Simulation summary

When EuClBr in Pnma, No. 62 is calculated with PBE+U, the unit cell volume is 335.0 Å³, the number of formula units Z is 4 and the volume per atom is 27.92 Å³.
We ran DFT-r2SCAN on Pd2P in Cmc21 and found that its unit cell volume is 351.8 Å³ and its number of atoms in the cell is 24.
When Ti4Co2Zn5 in P2/m is calculated with DFT-r2SCAN, the unit cell volume (Z = 1) is 161.0 Å³.
We ran TPSS on KAuC2 in P42/mmc, No. 131 and found that its unit cell volume (8 atoms) is 213.4 Å³.
We ran DFT-PBE on B2AsSb in P3m1, No. 156 and found that its unit cell volume (Z = 1) is 64.26 Å³ and its volume per atom is 16.07 Å³.
We ran DFT-PBEsol on hexagonal LaBr3 in P63/m, No. 176 and found that its unit cell volume (8 atoms) is 242.0 Å³.
When bcc Al is calculated with LAK, the unit cell volume is 32.11 Å³, the number of atoms in the cell is 2 and the volume per atom is 16.05 Å³.
We ran DFT-r2SCAN on WAg in Pmma and found that its unit cell volume (4 atoms) is 65.52 Å³.
We ran DFT-PBEsol on In2Si2O7 in P21/c, No. 14 and found that its unit cell volume (22 atoms) is 262.0 Å³.
We ran DFT-HSE06 on Ge2SnS2Se in Cm, No. 8 (remark: doubtful: it relaxed to a cell whose proportions differ from the given one's by over 8%) and found that its unit cell volume is 279.7 Å³ and its number of atoms in the cell is 12.
When ScHfPt4Si2 in Amm2 is calculated with DFT-PBEsol, the unit cell volume is 250.4 Å³, the number of formula units Z is 2 and the volume per atom is 15.65 Å³.
We ran rMS-RPBEl on Ag4AuSnSb2 in P-4m2, No. 115 and found that its unit cell volume is 163.3 Å³ and its number of atoms in the cell is 8.
We ran DFT-PBEsol on Ti in Fm-3m and found that its unit cell volume (4 atoms) is 66.30 Å³ and its volume per atom is 16.57 Å³.
When CdHgSTe in P3m1 is calculated with revPBE, the unit cell volume (4 atoms) is 130.5 Å³.
When O1-CoO2 in P-3m1 is calculated with PBE+D3(BJ) (remark: doubtful: the pseudopotential, basis or grid may have caused an error), the unit cell volume (3 atoms) is 29.82 Å³.
When LiAlSiS4 in I-4, No. 82 is calculated with DFT-r2SCAN, the unit cell volume (14 atoms) is 298.5 Å³ and the volume per atom is 21.32 Å³.
When LaPdAuSn2 in I-4m2, No. 119 is calculated with DFT-r2SCAN, the unit cell volume is 238.2 Å³ and the number of formula units Z is 2.
When ZnCl2 in I-42d, No. 122 is calculated with DFT-PBEsol, the unit cell volume (12 atoms) is 305.1 Å³.
When Bi2Te5O13 in P-1, No. 2 is calculated with r2SCAN+rVV10, the unit cell volume is 628.4 Å³, the number of atoms in the cell is 40 and the volume per atom is 15.71 Å³.
When L12-ordered PtFe3 is calculated with DFT-r2SCAN, the unit cell volume (4 atoms) is 52.60 Å³ and the volume per atom is 13.15 Å³.
When TaRu in Cmcm, No. 63 is calculated with DFT-PBEsol, the unit cell volume (8 atoms) is 126.7 Å³ and the volume per atom is 15.84 Å³.
We ran MACE-MPA-0 (machine-learned potential) on orthorhombic Cu2GeSe3 in Imm2 and found that its unit cell volume (Z = 2) is 266.5 Å³ and its volume per atom is 22.21 Å³.
We ran SevenNet-0 (machine-learned potential) on Ba3SrMg2P3Cl3 in Cm, No. 8 and found that its unit cell volume (24 atoms) is 763.0 Å³.
When TaAsP in C2/m, No. 12 is calculated with DFT-PBE, the unit cell volume (Z = 4) is 207.4 Å³.
When RbLiPuS3 in Cmcm, No. 63 is calculated with r2SCAN+rVV10, the unit cell volume (Z = 4) is 597.8 Å³ and the volume per atom is 24.91 Å³.
When HfSiGe2O8 in C2/m is calculated with AM05, the unit cell volume (24 atoms) is 234.9 Å³.
We ran DFT-r2SCAN on SrIr6Si4 in P-6m2, No. 187 and found that its unit cell volume (11 atoms) is 164.3 Å³.
When Sc3(SeO3)4F in P63 is calculated with DFT-r2SCAN, the unit cell volume is 548.0 Å³, the number of atoms in the cell is 40 and the volume per atom is 13.70 Å³.
We ran DFT-PBEsol on TaWCN in R3m and found that its unit cell volume (hexagonal axes, Z = 3) is 127.7 Å³ and its volume per atom is 10.64 Å³.
We ran PET-OMat-S (machine-learned potential) on AgTaTe3 in Cmcm, No. 63 and found that its unit cell volume is 529.7 Å³ and its number of formula units Z is 4.
When YGa in Cmcm is calculated with PET-OMAD-S (machine-learned potential), the unit cell volume (8 atoms) is 185.0 Å³.
We ran DFT-PBE on MoSiC2 in P-4m2, No. 115 and found that its unit cell volume (Z = 1) is 47.36 Å³.